1. HgZn3Se4 (space group P-43m): Stillinger-Weber (force field) mixing energy relative to ZnSe and HgSe in the F-43m structure 9.865 meV per atom